Calculated properties

According to r2SCAN, YNiAuZn [R3m, #160] has a unit cell volume (hexagonal axes) of 219.7 Å³, a number of formula units Z of 3 and a volume per atom of 18.31 Å³. At the r²SCAN+U level, SmCrGeO5 [Pbam, #55] shows a unit-cell volume of 363.8 Å³ and a number of atoms in the cell of 32. At the PET-OMat-S (machine-learned potential) level, zincblende GeC shows a unit-cell volume of 97.53 Å³, a number of formula units Z of 4 and a volume per atom of 12.19 Å³. At the PBE level, ZrCrRu2 [P4/mmm] shows a volume of the conventional unit cell (Z = 1) of 62.23 Å³ and a volume per atom of 15.56 Å³. At the PBE level, LiI [Fddd, #70] shows a conventional cell volume of 1269 Å³, a number of atoms in the cell of 32 and a volume per atom of 39.66 Å³. At the r2SCAN level, scheelite-type CaMoO4 shows a volume of the conventional unit cell (24 atoms) of 310.9 Å³. At the r2SCAN level, CaAs2O6 [C2/m, #12] shows a unit cell volume (Z = 2) of 264.2 Å³. According to r2SCAN, Nb4Rh3B3 [Pm-3m] has a volume of the conventional unit cell of 278.0 Å³ and a number of atoms in the cell of 20.